{"formula": "K3NpO4(O2)", "sg": "P2_1/c, No. 14", "xc": "r2SCAN meta-GGA", "volume of the unit cell [Å³]": 340.2, "number of atoms in the cell": 20, "volume per atom [Å³]": 17.01}
{"formula": "TaON (tantalum oxynitride)", "sg": "Pmn2_1, No. 31", "xc": "r2SCAN meta-GGA", "volume of the unit cell [Å³]": 62.34, "number of atoms in the cell": 6}
{"formula": "Na2FeO3", "sg": "Cc, No. 9", "xc": "r²SCAN+U", "volume of the unit cell [Å³]": 276.5, "number of atoms in the cell": 24}
{"formula": "LaFe2Si", "sg": "P63/mmc", "xc": "DFT (PBEsol)", "volume of the unit cell [Å³]": 142.3, "number of formula units Z": 2}
{"formula": "CuCdAlSe3", "sg": "Cm, No. 8", "xc": "MS2", "volume of the unit cell (Z = 2) [Å³]": 283.3, "volume per atom [Å³]": 23.61}
{"formula": "BaCaHgF6", "sg": "Imm2", "xc": "DFT (PBEsol)", "volume of the unit cell [Å³]": 279.0, "number of atoms in the cell": 18, "volume per atom [Å³]": 15.50}
{"formula": "Zr2MoGe2", "sg": "P4/mbm", "xc": "r2SCAN meta-GGA", "volume of the unit cell (Z = 2) [Å³]": 178.7}
{"formula": "CdGa4As4S", "sg": "R3m, No. 160", "xc": "r2SCAN meta-GGA", "volume of the unit cell (hexagonal axes, Z = 3) [Å³]": 696.6}
{"formula": "MgSiTa2O8", "sg": "P2, No. 3", "xc": "MACE-MPA-0 (machine-learned potential)", "volume of the unit cell (Z = 1) [Å³]": 125.2}
{"formula": "AuCrTe2", "sg": "P-3m1, No. 164", "xc": "PET-OMat-S (machine-learned potential)", "volume of the unit cell (4 atoms) [Å³]": 94.82}
{"formula": "cubic zinc selenide", "xc": "DFT (PBEsol)", "volume of the unit cell (Z = 4) [Å³]": 178.8}
{"formula": "inverse Heusler Mn2CoAl", "xc": "MACE-MPA-0 (machine-learned potential)", "volume of the unit cell [Å³]": 187.3, "number of atoms in the cell": 16}